Computed values

Calculations on the (010) face of AlBa₂SbS₅ (Pnma, no. 62) with r2SCAN+rVV10 yield a surface energy σ of 0.52 J/m^2.
With r2SCAN+rVV10, we obtain for hexagonal LaSeF(0001) covered by cubic BaF₂(111) a work of interfacial separation of 0.930 J/m^2, a shortest interatomic distance across the interface of 2.55 angstrom and an interface dipole of -3.11 eV.